r²SCAN gives the a-HfO2–largely disordered Ba3Ta interface (remark: a learned potential made the glass; this method failed its lab check) an effective work function of 3.462 eV.